Simulation summary

Compound, Symmetry, Case, Theory, Remark, Result
MnCo, Pm-3m, +1.2% biaxial strain in the (110) plane, DFT (PBEsol), -, volume 11 A^3/atom
Se5 Sn2 Sr3, C2, -, r2SCAN+rVV10, -, modulus of rigidity (G) 25 GPa; elastic modulus 62 GPa
W1 Zn1 Zr2, P4/mmm, -, r2SCAN meta-GGA, -, DOS(EF) 0.83 per eV per atom
Ba0.5Pb0.5SnO3/BaSnO3 on Ba0.5Pb0.5SnO3(001), -, -, a dielectric-dependent hybrid with spin–orbit coupling, -, hole barrier from Ba0.5Pb0.5SnO3 into BaSnO3 0.424 eV; calculated band gap Eg of Ba0.5Pb0.5SnO3 3.03 eV; calculated band gap Eg of BaSnO3 3.18 eV
Ag2CdSiTe2Se2, C2, "F on Se's site, in the growth that favours it most", r2SCAN+rVV10 with HSE06 band edges, further charges may be stable, defect formation energy of the +1 charge state for EF at the valence band edge 0.67 eV; defect formation energy of the -1 charge state for EF at the valence band edge 3.13 eV
Ba2 In1 Mn1 S5, Cmc21, -, r2SCAN+rVV10, -, c-axis electron effective mass 1.5 m_0; effective mass of electrons along the crystallographic a axis 2.5 m_0; electron effective mass along b 5.4 m_0
ordered ScSb0.2As0.8, I4/m, -, r2SCAN meta-GGA, -, DOS(EF) 0.12 per eV per atom
Nb1 Ti1 Zn1, C2/m, -, r2SCAN meta-GGA, -, DOS(EF) 0.64 per eV per atom
Bi1 Cu1 Se3 Sn1, P21/m, -, r2SCAN+rVV10, -, number of electrons in occupied 6s states per Bi atom 2.0; occupied Bi 6s band center relative to the valence band maximum -10.76 eV; number of electrons in occupied 6p states per Bi atom 2.3; number of electrons in occupied 3d states per Cu atom 9.8; occupied Cu 3d band center relative to the valence band maximum -2.25 eV; number of electrons in occupied 5s states per Sn atom 1.9
YPt2Al2, P4/nmm, -, r2SCAN meta-GGA, -, unscreened Drude plasma frequency ħω_p 4.16 eV; smallest principal Drude plasma energy ħω_p 2.75 eV; lowest plasmon excitation energy 16.22 eV; LSPR quality factor −ε′/ε″ (λ = 633 nm) 0.65; solar energy absorption of an opaque layer 37 %; daylight transmission at 10 nm thickness 36 %
Ba3 Fe2 O9 Pt1, P-3m1, -, r2SCAN+U, -, ⟨q_Bader⟩(Ba) 1.60 e; ⟨q_Bader⟩(Fe) 1.89 e; ⟨q_Bader⟩(Pt) 1.88 e; ⟨q_Bader⟩(O) -1.16 e
Ba1 Br2 O6, C2/c, mobile holes (h⁺), HSE06 with spin–orbit coupling, -, Seebeck coefficient at room temperature and a carrier concentration of 1e+18 cm⁻³ 742 uV/K; Seebeck coefficient at room temperature and a carrier concentration of 1e+19 cm⁻³ 543 uV/K; Seebeck coefficient at room temperature and a carrier concentration of 1e+20 cm⁻³ 346 uV/K; Seebeck coefficient at room temperature and a carrier concentration of 1e+21 cm⁻³ 159 uV/K
SrPd4CuSn2, R-3m, -, r2SCAN meta-GGA, -, optical absorption per unit volume of a small spherical particle in water between 400 and 700 nm 32 μm²/μm³; optical absorption per unit volume of a small spherical particle in water between 700 and 1350 nm 4.8 μm²/μm³
Al1 As1 O4, Cmcm, -, r2SCAN meta-GGA, -, r2SCAN band gap before spin-orbit correction 3.85 eV
Gd2 O2 Os1 P2 Ru1, P-4m2, -, r2SCAN meta-GGA, -, nearest-neighbour bond length d(Gd–O) 2.28 Å; nearest-neighbour bond length d(Os–P) 2.32 Å; nearest-neighbour bond length d(Ru–P) 2.32 Å
Ag2 Cl8 Hf1 K1, P-1, -, r2SCAN+rVV10, -, volume 26 A^3/atom
Ru2 V1 Zr1, Fm-3m, -, HISS, -, calculated energy band gap 0.0 eV
Ta3Mo5, Immm, -, r2SCAN with the coupling to phonons, -, electronic heat capacity coefficient γel (r2SCAN functional) 9.92 mJ/(mol K²)
C18H20N8O2Pt, P-1, -, r2SCAN+rVV10, -, electron DOS effective mass 5.1 m_0; NC (300 K) 2.9e+20 per cm³; gap to the next-higher conduction band 1.18 eV; hole effective mass 4.7 m_0; density of states effective mass of holes 7.3 m_0; effective density of states at the valence band edge at room temperature 4.9e+20 per cm³
SrMgSi2P4, I-4, -, r2SCAN meta-GGA, without LO-TO splitting, highest optical phonon frequency at Γ 507 1/cm
LiLuSiO4, Pnma, -, r2SCANh, -, low-frequency dielectric constant 12
Br5 Cu1 Tl1, C2/c, -, r2SCAN+U+rVV10, -, net magnetization 0.0 Bohr magnetons per atom
Cr1 F6 In3 (12-32) surface, R-3, "top layer In, then F (out of InF2), F, InF (out of InF2), 2 F and F", r2SCAN+U, -, site-projected magnetic moment of the outermost Cr atoms 2.38 μB
"Ni2Si on Si(001), with segregated Au", -, -, r2SCAN with HSE06 band edges, this method failed its lab check, n-type SBH 0.63 eV; p-type SBH 0.49 eV